Simulation summary

1. KMnCl2 (P4/mmm): r2SCAN+U epitaxial strain on Ni(001) (best simple symmetry-preserving lattice match) 1.0 %